First-principles data

Crystal; Symmetry; Theory; Hole effective mass along a direction 2° from [101] [mₑ]; Effective hole mass parallel to b [mₑ]; mh* along [10−1] [mₑ]
K2Na3AuO4; C2/m; r2SCAN; 1.8; 2.9; 11